Simulation summary

formula  symmetry  method  remark  result
Ni4Fe5  I4/mmm  r²SCAN  -  unit cell volume 203.8 Å³; number of atoms in the cell 18
Ba2YGaTe5  Cmc21  HSE06+D3  -  cell volume 1202 Å³; number of atoms in the cell 36
SnZnAgNaS4  I-4  HSE  -  cell volume 383.6 Å³; number of formula units Z 2; volume per atom 23.97 Å³
SnPb4S4Se  I4mm  GGA-PBEsol  -  volume of the conventional unit cell 514.5 Å³; number of formula units Z 2; volume per atom 25.73 Å³
Ti3Se2S3Te  P1  BEEF-vdW  -  unit cell volume (Z = 1) 211.0 Å³
MgPb2Si2O7  P-421m  DFT-LDA  -  volume of the unit cell 327.8 Å³; number of atoms in the cell 24
Mg4Sb2O  I4/mmm  GGA-PBEsol  -  conventional cell volume (Z = 2) 267.5 Å³; volume per atom 19.11 Å³
Zr2N2Se  P63/mmc  r²SCAN+rVV10  -  unit cell volume 152.0 Å³; number of formula units Z 2; volume per atom 15.20 Å³
BaCa3Ge2  Pmc21  GGA-PBEsol  -  volume of the unit cell 357.4 Å³; number of formula units Z 2
Fe3Li5F12  P1  r²SCAN+U  -  volume of the unit cell (20 atoms) 202.4 Å³
Li2CsTeCl  I4mm  GGA-PBEsol  -  unit-cell volume (10 atoms) 282.5 Å³
scheelite-type VScO4  -  GGA-PBEsol  -  volume of the conventional unit cell (Z = 4) 247.7 Å³; volume per atom 10.32 Å³
Ru3Mo3Ge2Si  P-6  PET-OMat-S (machine-learned potential)  -  unit cell volume (Z = 1) 132.6 Å³
Co2In2Si3  P-3m1  r²SCAN  -  unit-cell volume (Z = 6) 678.3 Å³
LiAsF6  R-3  GGA-PBEsol  doubtful: two programs disagree under PBEsol  conventional cell volume (hexagonal axes) 286.9 Å³; number of atoms in the cell 24
AgCs2SbCl6 double perovskite  -  B3LYP  -  unit cell volume (Z = 4) 1329 Å³
Zn5Ce  P6/mmm  PET-OMat-S (machine-learned potential)  -  cell volume (6 atoms) 107.1 Å³
AuSc2S  Cmcm  PET-OMat-S (machine-learned potential)  -  unit-cell volume 310.3 Å³; number of formula units Z 4
BiCs3F6  Fm-3m  r²SCAN+rVV10  -  volume of the unit cell 1003 Å³; number of formula units Z 4
CuPd2La2  C2/m  r²SCAN  -  cell volume V 466.4 Å³; number of formula units Z 4
PbH2  Pnma  MACE-MPA-0 (machine-learned potential)  -  volume of the unit cell (12 atoms) 205.9 Å³
AlGa2Sb2As  Imm2  r²SCAN  -  unit cell volume (Z = 2) 322.1 Å³
Pd2Fe3  P4/mmm  r²SCAN  -  volume of the conventional unit cell 133.8 Å³; number of formula units Z 2
CoFe5MnGe  Pm  SevenNet-0 (machine-learned potential)  -  cell volume 186.5 Å³; number of formula units Z 2; volume per atom 11.66 Å³
Pb2GeO6  Pbcn  r²SCAN  -  volume of the conventional unit cell (Z = 4) 443.2 Å³
AgCuLiCsBr4  C2  BLYP  -  unit cell volume 562.3 Å³; number of atoms in the cell 16
epsilon-HFeO2  -  GGA-PBEsol  doubtful  cell volume 54.80 Å³; number of formula units Z 2
Fe14MnSi  Cmmm  r²SCAN  -  volume of the unit cell (Z = 2) 375.0 Å³
Cu2NiSn  Fm-3m  DFT-LDA  -  conventional cell volume (Z = 4) 205.9 Å³
Cr2NaCl6  P1  r²SCAN+U  -  volume of the conventional unit cell (Z = 1) 202.1 Å³
Al3GaP3Sb  Pmm2  GFN1-xTB (tight binding)  -  volume of the conventional unit cell 179.9 Å³; number of formula units Z 1
B9C2N9  R3m  r²SCAN  -  volume of the unit cell (hexagonal axes, Z = 6) 703.2 Å³; volume per atom 5.860 Å³